First-principles data

According to r2SCAN, intermetallic Hf$_{3}$Pt$_{4}$Zn$_{2}$ [C2/m] has a resistivity–mean free path product along the worst axis of 23.3 ×10⁻¹⁶ Ω m².

At the r2SCAN level, Au2NiAl [P4/mmm] shows an average Bader volume per Au atom of 20.4 Å^3, an average Bader volume per Ni atom of 11.6 Å^3 and an average Bader volume per Al atom of 6.6 Å^3.